{"formula": "Li₇BiO₆", "sg": "R3, rhombohedral", "case": "using the Li₇NbO₆ cell parameters", "xc": "mBJ", "electron effective mass [m₀]": 1.29}
{"formula": "TlInCl₃", "sg": "R3, rhombohedral", "xc": "WC", "electron effective mass [m₀]": 0.49}